## Rh2HfAl (space group I4/mmm)
r²SCAN results
computed band gap: 0.00 eV